Simulation summary

## FeOF (P63/mmc)
r²SCAN+U results
energy lowering from the trial's own spin structure to the most stable one found, whether collinear or non-collinear: 13.0 meV per magnetic atom
energy lowering due to spin noncollinearity with the structure frozen: 18.6 meV per magnetic atom
angle between the nearest non-collinear spins: 120 °
noncollinear (NCL) energy gain ΔE vs. the lowest collinear (CL) state: 13.0 meV per magnetic atom
noncoplanar stabilization energy relative to the most stable coplanar or collinear spin configuration: 0.0 meV per magnetic atom
ΔE = E(FM) − E(lowest order, noncollinear included): 280 meV per magnetic atom